Laboratory data

- BaB2O4 (β, R3c, hexagonal axes, 126 atoms per cell): unit cell volume (measured) 1730 Å³